Computed values

## Gd24BiGa7O48 (gadolinium bismuth gallium oxide) (Cm)
DFT (r2SCAN) results
ΔH_f: -3.3 eV/atom

## BaZnMo2O8 (barium zinc molybdenum oxide) (P-3m1)
DFT (r2SCAN) results
ΔH_f: -2.3 eV/atom